Computed values

Formula & Space group & Method & Position of the lowest empty 4f level by r2SCAN+U [eV] & Position of the highest filled 4f level by r2SCAN+U [eV] \\
\hline
EuSO4 & I41/a & r2SCAN+U, with Eu²⁺ and U = 5 eV & 13.2 & 2.4 \\
SrEuSe2 & P63mc & r2SCAN+U, with Eu²⁺ and U = 5 eV & 9.8 & -0.5 \\
rhombohedral Eu₂PCl & R3̄m, rhombohedral & r2SCAN+U, with Eu²⁺ and U = 5 eV & 9.3 & -0.8 \\
hexagonal europous carbonate & P6₃mc, hexagonal & r2SCAN+U, with Eu²⁺ and U = 5 eV & 12.8 & 2.0 \\
rhombohedral europium(II) orthophosphate & R3̄m, rhombohedral & r2SCAN+U, with Eu²⁺ and U = 5 eV & 13.0 & 2.7 \\
Rb2Eu2Po2O & I4/mmm & r2SCAN+U, with Eu²⁺ and U = 5 eV & 10.5 & 0.4 \\
rhombohedral Eu₂(PO₄)Cl & R3m, rhombohedral & r2SCAN+U, with Eu²⁺ and U = 5 eV & 12.6 & 2.1 \\
monoclinic europium(II) orthosilicate & P2₁/m, monoclinic & r2SCAN+U, with Eu²⁺ and U = 5 eV & 12.8 & 2.3 \\